GGA-PBE gives WGeSi (I4mm) a unit cell volume (6 atoms) of 87.34 Å³. r²SCAN+rVV10 gives orthorhombic Mg3N4W (Pmn2_1) a cell volume V of 204.2 Å³ and a number of formula units Z of 2. GGA-PBEsol gives cotunnite-type H2Mg a cell volume of 97.55 Å³ and a number of formula units Z of 4. r²SCAN gives orthorhombic GeLaRh2 (Cmcm) a unit cell volume (16 atoms) of 313.3 Å³. GGA-PBEsol gives tetragonal InO4V (I4_1/a) a cell volume V of 261.6 Å³ and a number of formula units Z of 4. r²SCAN gives orthorhombic GaOV3 (Cmcm) a unit cell volume of 249.2 Å³, a number of atoms in the cell of 20 and a volume per atom of 12.46 Å³. r²SCAN gives monoclinic Al3As2InSb2 (Cm) a unit cell volume (16 atoms) of 437.8 Å³. r²SCAN+U predicts that tetragonal Li2O5SiV (P4/nmm) has a volume of the unit cell of 179.1 Å³ and a number of atoms in the cell of 18. r²SCAN gives Ti3PtC2 (P63/mmc) a conventional cell volume of 145.6 Å³ and a number of formula units Z of 2. PBE+D3(BJ) predicts that hexagonal As2F2NbSb (P-6m2) has a volume of the conventional unit cell (6 atoms) of 105.6 Å³. BLYP predicts that hexagonal AuLiTe (P6_3/mmc) (remark: doubtful: it relaxed to a cell whose proportions differ from the given one's by over 8%) has a unit cell volume of 162.1 Å³ and a number of atoms in the cell of 6. r²SCAN gives rhombohedral GaGd3O6 (R3) a cell volume V (hexagonal axes) of 405.9 Å³ and a number of formula units Z of 3. PET-MAD-S 1.6 (machine-learned potential) predicts that Ga3Al2P4Sb (R3m) has a volume of the unit cell (hexagonal axes, 30 atoms) of 657.1 Å³ and a volume per atom of 21.90 Å³. r²SCAN gives orthorhombic HgSb4Sn2Zn (Ama2) a cell volume of 1068 Å³, a number of formula units Z of 4 and a volume per atom of 33.37 Å³. GGA-PBEsol predicts that tetragonal AlInN3Sc (P4mm) has a unit cell volume of 130.6 Å³, a number of atoms in the cell of 12 and a volume per atom of 10.88 Å³. MACE-MPA-0 (machine-learned potential) predicts that K3NaH2O2Cl2 (Pm) has a unit cell volume of 207.9 Å³, a number of formula units Z of 1 and a volume per atom of 20.79 Å³. r²SCAN+SOC gives hexagonal As2PtTi6 (P-62m) a cell volume (9 atoms) of 146.5 Å³. GGA-PBE gives orthorhombic B6Re2Y (Immm) a conventional cell volume of 182.2 Å³ and a number of formula units Z of 2. r²SCAN+D3(BJ) gives monoclinic HfSSe3Ti (Pm) a conventional cell volume (6 atoms) of 137.3 Å³. r²SCAN+rVV10 predicts that monoclinic Ac2C2N (C2/m) has a cell volume of 197.1 Å³, a number of atoms in the cell of 10 and a volume per atom of 19.71 Å³. PET-OMat-S (machine-learned potential) gives tetragonal Br6CsRbSn2 (P4/mmm) a unit cell volume of 408.4 Å³, a number of formula units Z of 1 and a volume per atom of 40.84 Å³. GGA-PBEsol gives orthorhombic BaCa2O3 (Immm) a volume of the unit cell (12 atoms) of 192.3 Å³. MEAM (force field) predicts that CoNi (P2/m) has a unit cell volume of 87.97 Å³, a number of atoms in the cell of 8 and a volume per atom of 11.00 Å³. PET-OMat-S+D3(BJ) (machine-learned potential) predicts that rhombohedral C6Cu3LiNa2 (R32) has a unit cell volume (hexagonal axes, Z = 3) of 623.2 Å³ and a volume per atom of 17.31 Å³.